Calculated properties

spin-polarised G0W0@HSE06 (with r²SCAN+U's spin-orbit coupling added) gives HgNi3O4 (space group R-3m) a conduction band edge spin splitting (HSE06+G0W0 with SOC) of 0.00 eV, an Eg (HSE06+G0W0+SOC) of 1.48 eV and an offset of the lowest unoccupied d level above the conduction band edge from HSE06-based G₀W₀ including spin-orbit coupling of 3.39 eV.
r2SCAN meta-GGA gives Hf(CN2)2 (space group Pbcn) an electronic contribution to the dielectric constant of 4.11, an ionic dielectric constant of 7.57, an index of refraction of 2.03, a Δn of 0.590, a R (below Eg) of 0.115 and an optical polarizability of 13.7 Å³ per formula unit.
r2SCAN meta-GGA gives CaIr(BO3)2 (space group R-3) a total magnetic moment per atom of 0.00 μB/atom.
r²SCAN+rVV10 gives melt-quenched amorphous (Bi2O3)0.117(SiO2)0.112(TeO2)0.771 (remark: a learned potential made the glass) a harmonic cV at 100 K of 0.173 kJ/(kg K), a harmonic cV at 150 K of 0.235 kJ/(kg K), a harmonic cV at 200 K of 0.281 kJ/(kg K), a harmonic cV at 250 K of 0.315 kJ/(kg K), a harmonic cV at room temperature of 0.340 kJ/(kg K) and a harmonic cV at 400 K of 0.374 kJ/(kg K).
r²SCAN+rVV10 with HSE06 band edges gives oxygen-site fluorine in PrOBr (space group P4/nmm) (under the most favorable growth conditions for the defect) (remark: further charges may be stable) a defect formation energy of the +1 charge state for EF at the valence band edge of -4.33 eV, a defect formation energy of the 0 charge state for EF at the valence band edge of 0.99 eV and a defect formation energy of the -1 charge state for EF at the valence band edge of 6.57 eV.
DD-RSH-CAM gives an oxygen vacancy in LaAgOTe (space group P4/nmm) (remark: further charges may be stable) a charge-state transition level (+/2+) referenced to the VBM of 0.68 eV, a charge-state transition level (+/2+) under the CBM of 2.01 eV, a charge-state transition level (0/+) referenced to the VBM of 1.65 eV and a charge-state transition level (0/+) under the CBM of 1.04 eV.
r²SCAN+rVV10 with HSE06 band edges gives a cadmium vacancy in ordered Mg0.2Cd0.8S (space group R3m) (crystallographic site 3a located at 0, 0, 0.8) (remark: further charges may be stable) a luminescence band width at room temperature for capture of an electron by the defect with charge -1 of 0.38 eV.
HSE06 hybrid DFT gives ordered Mg0.5Zn0.5Se (space group I-42d) a volume of 24.7 Å^3/atom.